Simulation summary

ordered In$_{0.5}$Al$_{0.5}$ (R$\bar{3}$m, no. 166) by DFT-PBE => density of states within about 0.2 eV of the Fermi energy 0.454 states/eV per atom, Fermi-surface average of v$_{F}$ 13.38 10⁵ m/s
Al2 Cu1 Tc1 (Fm$\bar{3}$m, no. 225) by DFT-r2SCAN => E$_{form}$ -0.30 eV atom⁻¹
Bi1 S4 Sb1 Sn1 (R3m, no. 160), sheet, 2-layer slab by PBE0@PBE (remark: doubtful) => surface ionisation energy 6.43 eV
C1 Mo1 Ti1 (I$\bar{4}$m2, no. 119) by DFT-r2SCAN => product of resistivity and electron mean free path in the ab plane 17.28 10⁻¹⁶ Ω m², isotropic Poisson ratio (VRH) 0.292, longitudinal sound velocity v$_{l}$ (polycrystalline) 7.091 km/s, v$_{t}$ (polycrystal) 3.843 km/s, elastic Debye temperature θ$_{D}$ 544.3 K